## CaY₂Se₃ [Immm]
r2SCAN results
maximum ρλ over the transport axes: 22.9 ×10⁻¹⁶ Ω m²

## Bi₄Po₃S₃ [R3m]
HSE06 results
calculated minimum direct band gap: 0.53 eV
calculated Eg^SOC: 0.00 eV

## UNpFeIr [F-43m], iridium-193 Mössbauer spectra
r2SCAN results
iridium isomer shift referenced to metallic iridium: 1.46 mm/s
ΔEQ(Ir): 0.00 mm/s

## Y₁₉Ir₄In₁₇ [P4/m]
r2SCAN results
shear modulus: 32 GPa
Young modulus: 83 GPa

## C₁₅H₁₄N₄O [P2₁]
HSE06 results
calculated band gap Eg: 3.34 eV

## gittinsite (CaZrSi₂O₇), Si vacancy (V_Si)
r²SCAN with HSE06 band edges results
trap level Et − Ev (+3/+2): 1.51 eV
trap depth Ec − Et (+3/+2): 5.08 eV
trap level Et − Ev (+2/+1): 1.94 eV
trap depth Ec − Et (+2/+1): 4.65 eV
trap level Et − Ev (+1/0): 2.25 eV
donor ionization energy (+1/0): 4.35 eV

## TiFeCoGe [F-43m]
r2SCAN results
cell volume per atom: 12.0 Å^3/atom

## VO(SeO₃)·H₂O [P-1]
r²SCAN+U+rVV10 results
remark: Some of its fitted couplings may be false, so none of these values can be relied on
Néel temperature: 4.2 K
T_ord (mean field): 7.5 K
Curie–Weiss temperature: 0.14 K
magnon bandwidth: 5.3 meV
highest magnon speed: 1.5 km s⁻¹
lowest magnon velocity: 0.31 km s⁻¹

## Tl2HfSe3 [P21/m], Br on Se's site, site 2e at 0.13 0.25 0.69, in the growth that favours it most
r²SCAN+rVV10 with HSE06 band edges results
E_form at the VBM (q = +1): -0.26 eV
E_form at the VBM (q = 0): 0.75 eV

## Cd₃Ga₂Te₆ [C2]
HSE06 results
calculated band gap Eg: 1.54 eV

## LaY₂ScSb₄ [P2/m]
r²SCAN+rVV10 results
Re(ε) at 633 nm: 8.3
ε″(633 nm): 13

## Sr₂Rh₃Zn [R-3m], neutral Rh vacancy (V_Rh), 24-atom cell
PBEsol results
density of states N(E) averaged over approximately EF ± 0.4 eV: 0.822 states/eV per atom

## CaBi₄O₉ [P2/c], at 300 K
r2SCAN results
3rd-order/2nd-order force ratio in percent for thermal displacements with classical statistics: 16
percent of heat-carrying phonon scattering due to four-phonon processes: 10
100 × κC/(κP + κC): 29

## Y₆CP₂S₃ [C2/m]
SG4 results
cell volume per atom: 20.3 Å^3/atom

## AgGa4Sn [C2/m]
r2SCAN results
shear modulus: 10.3 GPa
Young modulus: 29.2 GPa
Poisson coefficient: 0.42
ρ_calc: 6.74 g/cm3
bulk modulus under hydrostatic loading: 58.3 GPa
universal anisotropy index A^U: 3.7

## Y2CoRuO6 [P21/c], 99Ru Mössbauer spectrum
r2SCAN results
ruthenium isomer shift referenced to metallic ruthenium: -0.29 mm/s
Ru quadrupole coupling constant: 0.90 mm/s
ruthenium electric field gradient (Vzz): 11.7 ×10²¹ V/m²
EFG asymmetry parameter η at the Ru site: 0.28